First-principles data

HSE06 gives PaOF3 in Cm a calculated min. direct gap of 5.17 eV.
HSE06 gives Sr3MgTa2O9 in P-3m1 a calculated min. direct gap of 5.12 eV.
r²SCAN+rVV10 predicts that monoclinic titanium oxydibromide in C2/m has a calculated min. direct gap of 1.64 eV.
r2SCAN gives Sr(BF4)2 in I4/m a calculated min. direct gap of 8.88 eV.
PBE gives tetragonal gadolinium sesquisulfide in P42/nmc a calculated min. direct gap of 0.94 eV.
HSE06 gives xenotime-type scandium arsenate a calculated min. direct gap of 5.99 eV.
HSE06 predicts that tetragonal Bi1 F2 Li1 O1 in P4/nmm has a calculated min. direct gap of 4.98 eV.
HSE06 gives orthorhombic antimony selenoiodide in Pnma a calculated min. direct gap of 2.05 eV.
HSE06 predicts that delafossite LuAgO2 has a calculated min. direct gap of 4.37 eV and a ρ of 8.26 g/cm3.
HSE06 predicts that Ba3MgS4 in I-43m has a calculated min. direct gap of 3.35 eV.
HSE06 gives rock-salt cesium fluoride in Fm-3m a calculated min. direct gap of 7.53 eV, a ρ of 4.51 g/cm3 and an E_compound − E_competing phases of -344 meV atom⁻¹. Measurements on CsF (Fm-3m) find a density of 4.64 g/cm³ (single crystal).
HSE06 predicts that monoclinic bismuth monobromide in C2/m has a calculated min. direct gap of 1.15 eV.
r²SCAN+U predicts that orthorhombic NaCrO3 (sodium chromium oxide) in Pnma has a calculated min. direct gap of 0.27 eV.
HSE06 predicts that tetragonal Ca1 H1 Mn1 P1 in P4/nmm has a calculated min. direct gap of 1.59 eV.
HSE06+D3 gives monoclinic Ag1 I4 Sb1 in C2/m a calculated min. direct gap of 1.98 eV, a calculated Eg (with SOC) of 1.64 eV, a ρ of 5.90 g/cm3 and an E_compound − E_competing phases of 15 meV atom⁻¹.
HSE06 predicts that triclinic Ga2 S6 Si1 Sn1 in P1 has a calculated min. direct gap of 3.68 eV.